Computed values

Nb₂TiRe (space group P2/m); PW91; unit cell volume 66.98 Å³; number of atoms in the cell 4
ordered Sn₀.₁₂₅Si₀.₈₇₅ (space group I4̄2m); GFN1-xTB (tight binding); unit-cell volume 366.7 Å³; number of atoms in the cell 16
VZr₂SSe₅ (space group Cm); rev-vdW-DF2; unit-cell volume (Z = 2) 410.7 Å³
LiCo₂Sn (space group Fm3̄m); PBEsol; cell volume 200.5 Å³; number of formula units Z 4; volume per atom 12.53 Å³
YCo₉Si₄ (space group I4/mcm); r2SCAN; conventional cell volume (56 atoms) 674.8 Å³; volume per atom 12.05 Å³
niobium oxytrifluoride (space group Cmcm); r2SCAN+rVV10; unit cell volume 256.4 Å³; number of atoms in the cell 20; volume per atom 12.82 Å³
PtCu₃ (space group Pm3̄m); EAM (force field); unit cell volume 47.19 Å³; number of formula units Z 1
BiNiTeO₆ (space group P3̄1c); r2SCAN+U; volume of the unit cell 225.4 Å³; number of formula units Z 2
ordered Cd₀.₅Mg₀.₅O (space group P4/nmm); rev-vdW-DF2; unit cell volume (8 atoms) 108.2 Å³
SrSnTeO₆ (space group P312); r2SCAN; cell volume V (9 atoms) 131.5 Å³
Y2CoCu (space group P4/mmm); HSE06 (remark: not the ground state; doubtful); cell volume V (4 atoms) 84.30 Å³
rock-salt CaO (space group Fm-3m); r2SCAN; unit cell volume (8 atoms) 110.2 Å³
ScZnSn (space group Pnma); r2SCAN; unit-cell volume 241.8 Å³; number of atoms in the cell 12; volume per atom 20.15 Å³
Ba3CaO4 (space group R-3m); HSE06; volume of the unit cell (hexagonal axes) 460.8 Å³; number of formula units Z 3
rhombohedral antimony triselenide (space group R3̄m); PBE+D3; cell volume V (hexagonal axes, Z = 3) 406.4 Å³
KCuZnTe2 (space group I-4m2); r2SCAN+rVV10; unit cell volume 265.4 Å³; number of atoms in the cell 10
Sc₁₁Rh₄Al₉ (space group Cmmm); r2SCAN; cell volume (48 atoms) 896.6 Å³; volume per atom 18.68 Å³
CaPd₂P₂ (space group I4/mmm); MACE-MPA-0 (machine-learned potential); unit-cell volume (Z = 2) 170.3 Å³
PtAu18Al18S35 (space group P3m1); B3LYP; unit cell volume 1472 Å³; number of atoms in the cell 72
BaSnSb₂ (space group Pnma); r2SCAN+rVV10; cell volume V 556.3 Å³; number of atoms in the cell 16; volume per atom 34.77 Å³
Cu₃AsS₄ (space group Pmn2₁); PBE; cell volume 301.5 Å³; number of formula units Z 2
K₄Na₂S₃ (space group Ama2); r2SCAN+rVV10; volume of the unit cell (Z = 4) 945.7 Å³; volume per atom 26.27 Å³
AgInSSe (space group I2₁2₁2₁); MACE-MPA-0 (machine-learned potential); cell volume V (16 atoms) 434.6 Å³
elpasolite Cs2NaYBr6 (space group Fm-3m); r2SCAN+SOC; unit cell volume (Z = 4) 1458 Å³